DFT results

Task: estimate the optPBE-vdW result for AuYP [P$\bar{6}$m2, no. 187].
Answer: lowest optical phonon at the zone centre (negative if imaginary) -48.34 cm⁻¹

Task: estimate the r2SCAN result for Sc3RhO6 [R-3].
Answer: mean phonon frequency (Sc) 286 cm-1, mean phonon frequency (Rh) 250 cm-1 and mean phonon frequency (O) 448 cm-1